- ScTi2Al4 (I4/mmm, #139): PBEsol+DMFT Sommerfeld constant 17.955 mJ/(mol K²)
- GdNi4In (F-43m): PBEsol+DMFT Sommerfeld constant 13.404 mJ/(mol K²)
- La3FeSb (P4mm, #99): PBEsol+DMFT Sommerfeld constant 10.450 mJ/(mol K²)
- RuCoNiCu2Al5 (Amm2, #38): PBEsol+DMFT Sommerfeld constant 10.30 mJ/(mol K²)